Simulation summary

Calculations on C10H20CaN2O8S2 (P-1) with r2SCAN+rVV10 yield a principal EFG component Vzz at the Ca site of 1.60 ×10²¹ V/m², a ηQ(Ca) of 0.80, a Ca NQCC (absolute value) of 1.57 MHz, a max. NQR freq. (Ca) of 0.314 MHz, a principal EFG component Vzz at the N site of -6.69 ×10²¹ V/m² and a ηQ(N) of 0.32. Calculations on FeCo6Ga (P-6m2) with r²SCAN yield a principal EFG component Vzz at the Fe site of 0.09 ×10²¹ V/m², a ηQ(Fe) of 0.00, a principal EFG component Vzz at the Ga site of -0.13 ×10²¹ V/m², a ηQ(Ga) of 0.00, a Ga NQCC (absolute value) of 0.540 MHz and a max. NQR freq. (Ga) of 0.270 MHz. With r²SCAN, we obtain for Na2InCrS4 (P2/m) a principal EFG component Vzz at the In site of 2.09 ×10²¹ V/m², a ηQ(In) of 0.50, an In NQCC (absolute value) of 38.9 MHz, a max. NQR freq. (In) of 6.36 MHz, a principal EFG component Vzz at the Cr site of 0.69 ×10²¹ V/m² and a ηQ(Cr) of 0.47. Calculations on CsBiMgI6 (P312) with r2SCAN+rVV10 yield a principal EFG component Vzz at the I site of 29.6 ×10²¹ V/m², a ηQ(I) of 0.94, an I NQCC (absolute value) of 493 MHz and a max. NQR freq. (I) of 132 MHz. Calculations on YCuBN (P4/nmm) with r²SCAN yield a principal EFG component Vzz at the B site of -1.54 ×10²¹ V/m², a ηQ(B) of 0.00, a B NQCC (absolute value) of 1.51 MHz, a max. NQR freq. (B) of 0.757 MHz, a principal EFG component Vzz at the N site of -1.46 ×10²¹ V/m² and a ηQ(N) of 0.00. With r2SCAN+U, we obtain for K2InPuBr6 (P21/c) a principal EFG component Vzz at the K site of 0.91 ×10²¹ V/m², a ηQ(K) of 0.80, a K NQCC (absolute value) of 1.33 MHz, a max. NQR freq. (K) of 0.731 MHz, a principal EFG component Vzz at the In site of -1.40 ×10²¹ V/m² and a ηQ(In) of 0.36. With r2SCAN+U, we obtain for VB4O7 (Cmcm) a principal EFG component Vzz at the V site of 8.37 ×10²¹ V/m², a ηQ(V) of 0.29, a V NQCC (absolute value) of 10.5 MHz and a max. NQR freq. (V) of 2.24 MHz. With r²SCAN, we obtain for PbTiWO6 (P-31c) a principal EFG component Vzz at the W site of -0.79 ×10²¹ V/m², a ηQ(W) of 0.00, a principal EFG component Vzz at the O site of 1.89 ×10²¹ V/m², a ηQ(O) of 0.36, an O NQCC (absolute value) of 1.17 MHz and a max. NQR freq. (O) of 0.343 MHz.